Computed values

CsCaAu₂As₂ (space group P3̄m1, No. 164)
functional: r2SCAN
total magnetic moment: 0.00 μB per formula unit